Computed values

RPA, on RPBE's structures predicts that a (0 1 1)-oriented surface of MnP-type IrSi has a CO adsorption energy (RPA) of -1.03 eV.